Computed values

DFT-r2SCAN gives a-Zn$_{0.5}$Ge$_{0.25}$W$_{0.2}$Si$_{0.05}$O$_{1.7}$ (remark: a learned potential made the glass) a total dielectric constant (electronic + ionic) of 10.6.

DFT-r2SCAN gives a-Hf$_{0.53}$Ti$_{0.25}$Si$_{0.22}$O$_x$ (remark: a learned potential made the glass) a total dielectric constant (electronic + ionic) of 17.164.

DFT-r2SCAN gives a-Zr$_{0.43}$Mg$_{0.23}$Ta$_{0.22}$Si$_{0.12}$O$_{1.88}$ (remark: a learned potential made the glass) a total dielectric constant (electronic + ionic) of 18.294.

DFT-r2SCAN gives amorphous Ga64Sn28Hf8 oxide (remark: a learned potential made the glass) a total dielectric constant (electronic + ionic) of 13.818.

DFT-r2SCAN gives a-Te$_{0.31}$Ge$_{0.27}$S$_{0.22}$Se$_{0.2}$ (remark: a learned potential made the glass) a total dielectric constant (electronic + ionic) of 11.614.

DFT-r2SCAN predicts that a-Nb$_{0.79}$Ti$_{0.21}$O$_x$ (remark: a learned potential made the glass) has a total dielectric constant (electronic + ionic) of 26.095.

DFT-r2SCAN predicts that a-Hf$_{0.7}$Ti$_{0.3}$O$_x$ (remark: a learned potential made the glass) has a total dielectric constant (electronic + ionic) of 20.457.

DFT-r2SCAN predicts that a-Si$_{0.4}$Se$_{0.36}$As$_{0.24}$ (remark: a learned potential made the glass) has a total dielectric constant (electronic + ionic) of 9.075.

DFT-r2SCAN gives a-Zn$_{0.8}$Zr$_{0.2}$O$_x$ (remark: a learned potential made the glass) a total dielectric constant (electronic + ionic) of 15.575.

DFT-r2SCAN predicts that amorphous Al59La27Hf7Si7 oxynitride with 33% N (remark: a learned potential made the glass) has a total dielectric constant (electronic + ionic) of 16.131.

r2SCAN+rVV10 gives amorphous Sb33S67 (remark: a learned potential made the glass) a static dielectric constant (electronic + ionic) of 24.3.

DFT-r2SCAN gives a-Si$_{0.79}$Mg$_{0.15}$Al$_{0.06}$O$_x$ (remark: a learned potential made the glass) a total dielectric constant (electronic + ionic) of 4.869.

DFT-r2SCAN gives a-Si$_{0.65}$Ge$_{0.24}$Zr$_{0.11}$O$_x$ (remark: a learned potential made the glass) a total dielectric constant (electronic + ionic) of 5.053.

DFT-r2SCAN gives amorphous Hf53Zr47 oxynitride with 13% N (remark: a learned potential made the glass) a total dielectric constant (electronic + ionic) of 22.882.

DFT-r2SCAN predicts that a-Te$_{0.72}$In$_{0.2}$As$_{0.08}$ (remark: a learned potential made the glass) has a total dielectric constant (electronic + ionic) of 28.187.

DFT-r2SCAN gives a-Ta$_{0.58}$Mg$_{0.24}$Al$_{0.1}$Si$_{0.08}$O$_2$ (remark: a learned potential made the glass) a total dielectric constant (electronic + ionic) of 12.468.

DFT-r2SCAN predicts that amorphous silicon yttrium oxynitride (Si$_{0.74}$Y$_{0.26}$O$_{0.609}$N$_{0.841}$) (remark: a learned potential made the glass) has a total dielectric constant (electronic + ionic) of 10.407.

DFT-r2SCAN gives a-Si$_{0.55}$Al$_{0.45}$O$_{1.78}$ (remark: a learned potential made the glass) a total dielectric constant (electronic + ionic) of 5.343.

DFT-r2SCAN predicts that amorphous La40Ta36Nb24 oxide (remark: a learned potential made the glass) has a total dielectric constant (electronic + ionic) of 20.130.

DFT-r2SCAN predicts that a-Al$_{0.38}$Nb$_{0.11}$Te$_{0.51}$O$_{1.86}$ (remark: a learned potential made the glass) has a total dielectric constant (electronic + ionic) of 14.793.

DFT-r2SCAN gives a-SnZnO$_x$ (Sn:Zn = 58:42) (remark: a learned potential made the glass) a total dielectric constant (electronic + ionic) of 15.811.

DFT-r2SCAN gives a-Hf$_{0.53}$Ti$_{0.47}$O$_x$ (remark: a learned potential made the glass) a total dielectric constant (electronic + ionic) of 23.222.

DFT-r2SCAN gives amorphous silicon boron oxynitride (Si$_{0.65}$B$_{0.35}$O$_{0.951}$N$_{0.583}$) (remark: a learned potential made the glass) a total dielectric constant (electronic + ionic) of 5.053.

DFT-r2SCAN predicts that a-Al$_{0.63}$Hf$_{0.22}$Ti$_{0.1}$La$_{0.05}$O$_{1.66}$ (remark: a learned potential made the glass) has a total dielectric constant (electronic + ionic) of 13.349.